Computed values

1. β-PbF2: r²SCAN cohesive energy E_coh 4.08 eV atom⁻¹; vs experiment: PbF2 (phase not stated): cohesive energy = 3.51 eV per atom (heats of formation)
2. wurtzite ZnS (P63mc): r²SCAN cohesive energy E_coh 3.18 eV atom⁻¹; vs experiment: ZnS (zincblende, F-43m): cohesive energy = 3.11 eV per atom
3. Fe2P-type Pd2Ge: r²SCAN cohesive energy E_coh 4.54 eV atom⁻¹
4. BaAl4Se7 (Pc): r²SCAN cohesive energy E_coh 4.14 eV atom⁻¹
5. C1b MnNiSb: r²SCAN cohesive energy E_coh 3.86 eV atom⁻¹